Calculations on chalcopyrite silver aluminum sulfide with r2SCAN meta-GGA yield a cell volume V of 339.7 Å³, a number of atoms in the cell of 16 and a volume per atom of 21.23 Å³. With HSE06 hybrid DFT, we obtain for Ba2NiO6Se (P63mc, no. 186) a unit-cell volume of 264.0 Å³, a number of formula units Z of 2 and a volume per atom of 13.20 Å³. With r²SCAN+D3(BJ), we obtain for the yttrium lutetium copper carbide YLu3Cu4C4 (Cmmm, no. 65) a unit-cell volume (Z = 4) of 711.7 Å³ and a volume per atom of 14.83 Å³. With r²SCAN+U+rVV10, we obtain for the neptunium titanium chloride NpTiCl6 (C2/m, no. 12) a unit cell volume (Z = 2) of 424.3 Å³ and a volume per atom of 26.52 Å³. Calculations on the indium scandium nitride In3Sc2N5 (C2/m, no. 12) with DFT (PBEsol) yield a unit-cell volume of 240.9 Å³ and a number of formula units Z of 2. Calculations on the sodium palladium hydride NaPdH (P4/mmm, no. 123) with r2SCAN meta-GGA yield a unit-cell volume (3 atoms) of 41.22 Å³ and a volume per atom of 13.74 Å³. Calculations on NbNiCu2 intermetallic (P4mm, no. 99) with DFT (PBEsol) yield a conventional cell volume (Z = 1) of 50.48 Å³. Calculations on Ga4NP3 (P-43m, no. 215) with DFT (PBEsol) yield a volume of the conventional unit cell (8 atoms) of 140.9 Å³ and a volume per atom of 17.61 Å³. Calculations on SrLa2S2F4 (I4/mmm) with r²SCAN+D3(BJ) yield a volume of the unit cell (18 atoms) of 322.1 Å³ and a volume per atom of 17.89 Å³. With DFT (PBEsol), we obtain for Sc5Co4Cu (P4/mmm) a unit cell volume (Z = 1) of 149.1 Å³ and a volume per atom of 14.91 Å³. Calculations on Nowotny–Juza lithium zinc arsenide with DFT (PBEsol) yield a unit cell volume of 203.5 Å³ and a number of formula units Z of 4. With r2SCAN meta-GGA, we obtain for the barium gallium tantalum oxide Ba2GaTaO6 (Fm-3m, no. 225) a unit cell volume (Z = 4) of 525.2 Å³. Calculations on the strontium niobium titanium oxide Sr2NbTiO6 (P4/mmm, no. 123) with DFT (PBE) yield a cell volume V of 128.5 Å³, a number of atoms in the cell of 10 and a volume per atom of 12.85 Å³. With DFT-LDA, we obtain for Ag2GeHgSSe3 (Cm, no. 8) a cell volume V (16 atoms) of 387.5 Å³. With N12, we obtain for AgZn3 intermetallic (I4/mmm, no. 139) a volume of the conventional unit cell (Z = 2) of 119.8 Å³. Calculations on CsSnI3 (cesium tin iodide) (Pnma, no. 62) with RPBE yield a conventional cell volume (Z = 4) of 1049 Å³.